According to Boltzmann equation in r2SCAN+rVV10, with Mg's mass set to 87.6, Al2Mg2S5 in P-3m1, #164 (temperature: 300, mass of: Mg, mass: 87.6) has an orientation-averaged phonon thermal conductivity at room temperature from the Boltzmann transport equation using r²SCAN and a modified mass for one element of 7.68 W/m·K, a maximum directional κ_L at room temperature from the r2SCAN phonon Boltzmann transport equation with one element's mass modified of 10.86 W/m·K, a lowest directional κ_L at room temperature (r2SCAN, phonon BTE, mass of one element altered) of 1.33 W/m·K, a κ_lat anisotropy ratio (max/min) at room temperature from the r2SCAN phonon BTE with mass substitution on a single element of 8.19, an orientationally averaged lattice thermal conductivity κ_l at room temperature with monoisotopic elements and mass substitution on one species (Peierls–Boltzmann equation, r2SCAN) of 7.83 W/m·K and a mean phonon Γ/ω at room temperature (r2SCAN BTE, atomic mass of one species altered) of 1.74 %.